First-principles data

Calculations on Sc4Pd3Ge (#166) with r2SCAN yield an energy above hull of 42 meV/atom, a cohesive energy of 4.91 eV/atom, a states at Fermi level of 0.64 per eV per atom, an unenhanced Sommerfeld coefficient of 12.08 mJ/(mol K²) and a density of 6.56 g/cm³.

Calculations on Na4Pa3O10 (#139) with r2SCAN yield an energy above hull of 165 meV/atom, a cohesive energy of 5.97 eV/atom, a states at Fermi level of 0.45 per eV per atom, an unenhanced Sommerfeld coefficient of 17.9 mJ/(mol K²), a density of 5.67 g/cm³ and a formation energy with spin-orbit coupling of -2.960 eV/atom.

Calculations on CuMn2S4 (#227) with r2SCAN yield an energy above hull of 0.0 meV/atom, a cohesive energy of 3.96 eV/atom, a states at Fermi level of 0.37 per eV per atom, an unenhanced Sommerfeld coefficient of 6.16 mJ/(mol K²) and a density of 4.14 g/cm³.

Calculations on Ni2PdPt (Cmmm) with r2SCAN yield an energy above hull of 18 meV/atom, a cohesive energy of 4.83 eV/atom, a states at Fermi level of 0.91 per eV per atom, an unenhanced Sommerfeld coefficient of 8.52 mJ/(mol K²), a density of 13.32 g/cm³ and a formation energy with spin-orbit coupling of -0.058 eV/atom.

Calculations on Y2Ga (#59) with r2SCAN yield an energy above hull of 73 meV/atom, a cohesive energy of 4.16 eV/atom, a states at Fermi level of 0.53 per eV per atom, an unenhanced Sommerfeld coefficient of 3.72 mJ/(mol K²) and a density of 5.36 g/cm³.

With r2SCAN, we obtain for CaAgIn4 (#63) an energy above hull of 16 meV/atom, a cohesive energy of 2.74 eV/atom, a states at Fermi level of 0.29 per eV per atom, an unenhanced Sommerfeld coefficient of 4.08 mJ/(mol K²) and a density of 6.79 g/cm³.

Calculations on TbNiZn (#189) with r2SCAN yield an energy above hull of 4 meV/atom, a states at Fermi level of 0.69 per eV per atom, an unenhanced Sommerfeld coefficient of 4.92 mJ/(mol K²) and a density of 8.93 g/cm³.

With r2SCAN, we obtain for Ca5In2As (#140) an energy above hull of 127 meV/atom, a cohesive energy of 2.90 eV/atom, a states at Fermi level of 0.46 per eV per atom, an unenhanced Sommerfeld coefficient of 8.56 mJ/(mol K²) and a density of 3.46 g/cm³.

With r2SCAN, we obtain for Sr2MgAl (#123) an energy above hull of 87 meV/atom, a cohesive energy of 2.31 eV/atom, a states at Fermi level of 0.70 per eV per atom, an unenhanced Sommerfeld coefficient of 6.60 mJ/(mol K²) and a density of 2.79 g/cm³.

With r2SCAN, we obtain for Ni2RuPdAl4 (#166) an energy above hull of 64 meV/atom, a cohesive energy of 4.98 eV/atom, a states at Fermi level of 0.46 per eV per atom, an unenhanced Sommerfeld coefficient of 8.64 mJ/(mol K²) and a density of 7.01 g/cm³.

With r2SCAN, we obtain for BaAg2In3 (#63) an energy above hull of 40 meV/atom, a cohesive energy of 2.85 eV/atom, a states at Fermi level of 0.26 per eV per atom, an unenhanced Sommerfeld coefficient of 3.72 mJ/(mol K²) and a density of 7.37 g/cm³.

With r2SCAN, we obtain for Pr2Fe12P7 (#143) an energy above hull of 84 meV/atom, a states at Fermi level of 0.65 per eV per atom, an unenhanced Sommerfeld coefficient of 32.3 mJ/(mol K²), a density of 6.91 g/cm³ and a net moment without 4f moments of 0.00 μB per formula unit.